Computed values

TaN(112̄0) [P6̄2m] grown on TiO₂(100) [P4₂/mnm] / r2SCAN+rVV10 / shortest distance across: 1.99 Å
Sc₄AgAl₁₂ (Im3̄m, no. 229) / DFT (r2SCAN) / bulk modulus: 92 GPa
AgInSnSe₄(121) surface (I4̄, no. 82) / r2SCAN+rVV10 (remark: may be polar) / surface energy: 0.59 J/m²
double perovskite Gd₂ZnTiO₆, 155Gd nuclear gamma resonance (NGR) spectrum / DFT (r2SCAN) / isomer shift against a source in SmPd3 (Gd): 0.54 mm/s / quadrupole coupling (Gd): -6.47 mm/s / field gradient Vzz (Gd): -14.7 ×10²¹ V/m² / field gradient's asymmetry (Gd): 0.36
Ti₄C₂BiAs (P6̄m2, no. 187) / DFT (r2SCAN) / elastic constant (C11): 264 GPa / elastic constant (C12): 110 GPa / elastic constant (C13): 78.9 GPa / elastic constant (C33): 247 GPa / elastic constant (C44): 83.6 GPa
Y₂MgInN (P4/mmm, no. 123) / DFT (r2SCAN) / shear modulus: 69.1 GPa / Young's modulus: 165 GPa / Poisson ratio: 0.19 / density: 5.38 g/cm³ / hydrostatic bulk modulus: 88.1 GPa / universal anisotropy index: 0.35
NaLiGe₂F₆ (C2/c, no. 15) / r2SCAN shifted to the HSE06 gap / refractive index at long wavelengths: 1.55 / electronic permittivity: 2.39 / refractive index at 589 nm: 1.57 / birefringence at long wavelengths: 0.083 / birefringence at 589 nm: 0.100 / Abbe number: 28
NaEuS₂ (R3̄m, no. 166) / DFT (r2SCAN) / states at the Fermi level per eV per atom of its element (Eu 5d): 0.040 / states at the Fermi level per eV per atom of its element (Eu 4f): 1.75 / states at the Fermi level per eV per atom of its element (S 3p): 0.34
Ag₂Ga₂TeSe₃ (C2, no. 5) / GW (G₀W₀@r2SCAN) / calculated band gap: 1.35 eV
cubic TiS2 (Fd-3m) / GFN1-xTB (tight binding) / lowest optical phonon at the zone centre (negative if imaginary): 23.23 cm⁻¹
Hf5Ru4Co (P4/mmm), (110) surface, 9.1 Å film / DFT (r2SCAN) / mean distance to the nearest neighbour: 2.682 Å / distance between the film's outermost nuclei: 6.877 Å / shortest distance between two atoms: 2.513 Å
Li₅Zr₅Os₄AlSn₅ (I4̄, no. 82) / r2SCANh / net moment: 0.00 μB per atom
Ti₅VC₃ (C2/m, no. 12) / DFT (r2SCAN) / absorption of a small sphere in water (400 to 700 nm): 14 μm²/μm³ / absorption of a small sphere in water (700 to 1350 nm): 6.3 μm²/μm³
Ta₁₂P₇ (P6̄, no. 174) / DFT (r2SCAN) / interband ε2 (3 eV): 20 / interband ε2 (5 eV): 11
rhombohedral lanthanum gallium oxide, substitutional As impurity at the Ga site, 1 of 6 replaced / hybrid DFT (HSE06) / calculated widest gap near the Fermi level: 3.070 eV / calculated gap between filled and empty levels: 3.070 eV [experiment: undoped LaGaO3 (orthorhombic perovskite, Pnma): band gap 4.4 eV]
CaCdV₂O₇ (C2, no. 5) / HSE06+BSE / binding energy of the lowest direct exciton: 1.505 eV / energy of the lowest bright exciton: 3.547 eV / refractive index at 589 nm with excitons: 2.105
KCaAsCl6 (P312) / r2SCAN+rVV10 / field gradient Vzz (Cl): 12.8 ×10²¹ V/m² / field gradient's asymmetry (Cl): 0.32 / quadrupole coupling size (Cl): 25.2 MHz / highest NQR line (Cl): 12.8 MHz
Ca₂NiGe₂ (C2/m, no. 12) / DFT (r2SCAN) / field gradient Vzz (Ni): 2.38 ×10²¹ V/m² / field gradient's asymmetry (Ni): 0.17 / quadrupole coupling size (Ni): 9.32 MHz / highest NQR line (Ni): 4.68 MHz
half-Heusler ZrCoBi / DFT (r2SCAN) / energy of formation: -0.42 eV per atom
C₂H₆K₃O₈P(11̄0) surface (P1̄, no. 2), top layer H (out of HO), then half a plane of H₂O₂, O (out of HO), H (out of HO), K, half a plane of H₂O₂, KH, O (out of HO) and O, from the bulk band edges / r2SCAN+rVV10 / surface ionization energy: 5.56 eV
LaCu₂Ga₃ (P6/mmm, no. 191) / DFT (r2SCAN) / states at the Fermi level per eV per atom of its element (La 5d): 0.55 / states at the Fermi level per eV per atom of its element (La 4f): 0.089 / states at the Fermi level per eV per atom of its element (Cu 3d): 0.082 / states at the Fermi level per eV per atom of its element (Ga 4s): 0.066 / states at the Fermi level per eV per atom of its element (Ga 4p): 0.20
Cs2PtH4 (P42/mnm), electrons / r2SCAN + SOC / Seebeck coefficient at 900 K (doping 1e+18 per cm³): -798 μV/K / Seebeck coefficient at 900 K (doping 1e+19 per cm³): -600 μV/K / Seebeck coefficient at 900 K (doping 1e+20 per cm³): -402 μV/K / Seebeck coefficient at 900 K (doping 1e+21 per cm³): -205 μV/K
ordered ZnS₀.₅Se₀.₅ (C2, no. 5) / PET-OMat-S (machine-learned potential) / volume: 21.9 Å³ per atom
1T-tantalum carbosulfide / r2SCAN+rVV10 / rms displacement along one axis at 0 K (Ta): 0.028 Å / rms displacement along one axis at 0 K (C): 0.050 Å / rms displacement along one axis at 0 K (S): 0.044 Å
GeSiO4 (I-4) / MACE-MPA-0 (machine-learned potential) / volume: 16.3 Å³ per atom
CoSb2O6 (P-31m) / r2SCAN+U / isochoric specific heat at 298 K: 0.410 J/(g K)
Ca₂Ni₃GaSi₄ (C222, no. 21) / hybrid DFT (HSE06) / density of states within about 0.4 eV of the Fermi level: 0.301 states/eV per atom
Nb₁₅Mo (Cmmm, no. 65) / DFT (r2SCAN) / resistivity times mean free path along worst axis: 6.59 ×10⁻¹⁶ Ω m²
GaP(110)/Na₂O(110) heterostructure / r2SCAN+rVV10 with HSE06 band edges / valence offset (film less substrate): 2.56 eV / conduction offset (film less substrate): 1.18 eV
Rb2Cu2MnCl6 (C2/m) / r2SCAN+U+rVV10 / largest spin moment within a sphere: 4.46 μB
ZnGaPS (R3m, no. 160) / TASK / calculated excess of the least direct gap over the band gap in TASK: 0.43 eV
ordered W₀.₅Mo₀.₅Se₂ (P6̄m2, no. 187), vacant Se site, 2i site at (2/3, 1/3, 0.37) / r2SCAN+rVV10 with HSE06 band edges / unpaired electrons (charge 0): 0.00 / unpaired electrons (charge -1): 1